DFT results

Crystal & Symmetry & Case & Method & Remark & Acceptor ionization energy [eV] & Deepest defect level measured from the nearest band edge [eV] \\
\hline
HoZnPO & R$\bar{3}$m & Cu dopant on a Zn site & a hydrogen-like model (on r2SCAN's band mass) & a hydrogen-like estimate; 4f levels left out & 0.02 & 0.02 \\